DFT results

the strontium tantalum oxide Sr<sub>3</sub>Ta<sub>5</sub>O<sub>15</sub> in P4/mbm was studied in G₀W₀@r²SCAN, where its G0W0 band narrowing at the Fermi level (r2SCAN starting point) equals -4 %, its width of the occupied bands in r²SCAN-based single-shot GW equals 0.47 eV and its quasiparticle renormalization factor Z at E<sub>F</sub> from G₀W₀ on top of r²SCAN equals 0.626.